Computed values

Calculations on AuGaSe2 in R-3m, No. 166 with r2SCAN yield a compression modulus of 64 GPa.

Calculations on Ba2NiBiN in P4/mmm with r2SCAN+rVV10 yield an interband part of Im ε(ω) at a photon energy of 3 eV of 10 and an interband part of Im ε(ω) at a photon energy of 5 eV of 5.8.

With r2SCAN+rVV10, we obtain for the Ho(10-10)/SrO(100) interface a minimum atom–atom distance between film and substrate of 2.26 Å and a potential step due to the interface dipole of 3.23 eV.

Calculations on MoFeRh6 in P4/mmm with r2SCAN yield a formation energy per atom of -0.19 eV atom⁻¹.

With r2SCAN, we obtain for the 193Ir Mössbauer spectrum of Mg5IrAu in P4/mmm an isomeric shift of iridium referred to Ir metal of 1.21 mm/s.

With BLYP, we obtain for TaNi2Al in Fm-3m a frequency of the lowest Γ-point optical mode (negative values denote imaginary frequencies) of 112.5 cm⁻¹.

Calculations on Mg2VN3 in Cmc21 with r2SCAN yield an electronic contribution to the dielectric constant from r2SCAN of 5.69.

Calculations on Ag3SbCl2F6 in C2/m, No. 12 with r2SCAN yield an electron effective mass at 21° from [101] of 0.44 m_0, an electron effective mass along b of 0.52 m_0 and an electron effective mass at 31° from [10−1] of 0.69 m_0.

Calculations on Zr5Ga2Sn2 in Cmce with r2SCAN yield a CIE L* of 73, an a* of 1, a CIELAB b* of 2 and a C* of 2.

With r2SCAN+rVV10 and r2SCAN, we obtain for RbAuBr4 in P2_1/c, No. 14 a position of the strongest Raman peak of 205 cm⁻¹, a percentage of the total Raman spectral area in the strongest line of 40, a Raman scattering efficiency of the most intense mode of 5500 ×10⁻⁹ per cm per sr, a total Raman scattering efficiency of 14000 ×10⁻⁹ per cm per sr and a ⟨ε∞⟩ of 4.25.

Calculations on KBC9N3F5 in P2_1/c, No. 14 with r2SCAN yield a Pugh ratio (K/G) of 2.49, a compressional wave velocity of 3.09 km s⁻¹, a shear sound velocity of 1.58 km s⁻¹, a Debye sound velocity vD of 1.77 km s⁻¹, a Debye temperature of 215 K and a minimum lattice thermal conductivity κ_min of 0.58 W m-1 K-1.

Calculations on CaY2Ag2Al7 in R-3m, No. 166 with r2SCAN yield a number of 4d electrons per yttrium atom in filled states of 2.2, an occupied Y 4d band centre relative to EF of -1.83 eV, a number of 4d electrons per silver atom in filled states of 9.8, an occupied Ag 4d band centre relative to EF of -5.72 eV, a number of 3p electrons per aluminum atom in filled states of 2.4 and an occupied Al 3p band centre relative to EF of -3.13 eV.